Simulation summary

compound, symmetry, case, theory, remark, highest-frequency Γ mode without LO–TO splitting [cm^-1]
PtMoSe4, C2/m, -, GFN1-xTB (tight binding), doubtful: it relaxed to a cell whose proportions differ from the given one's by over 8%; without LO-TO splitting, 208
beta-NiAl, -, shear strain of +6.75% between the [001] and [110] directions, PBEsol, without LO-TO splitting, 352
La6Sb3Se2S, C2/m, -3% uniaxial strain along [010], r²SCAN, without LO-TO splitting, 199
sodium thallium fluoride Na5TlF8, "I-4, No. 82", -, r²SCAN, without LO-TO splitting, 415